When FeP$_{2}$RhSr (space group I$\bar{4}$m2, tetragonal) is calculated with r²SCAN, the near-Fermi-level density of states (DOS, window half-width ≈ 0.4 eV) is 0.397 states/eV per atom and the largest normal-mode wavenumber at the simulation cell's Brillouin-zone center is 431.7 cm⁻¹.

When Mg$_{3}$Se$_{2}$Te (space group Cc, monoclinic) is calculated with r2SCAN+rVV10, the incompressibility is 46 GPa.

We ran r²SCAN on Ga$_{7}$Mn$_{5}$Sc (space group Imm2, orthorhombic) and found that its Drude plasma energy ħΩ_p is 1.66 eV, its √⟨v_F²⟩ is 1.79 ×10⁵ m/s, its ρλ is 35.1 ×10⁻¹⁶ Ω m², its min. plasma freq. is 1.40 eV, its maximum Drude plasma frequency is 1.79 eV and its figure of merit ρλ along the optimal transport axis is 31.0 ×10⁻¹⁶ Ω m².

We ran r²SCAN on NiPS (space group P2$_{1}$3, cubic) and found that its magnetic moment at the Ni site is 0.45 Bohr magnetons and its magnetic moment at the S site is 0.06 Bohr magnetons.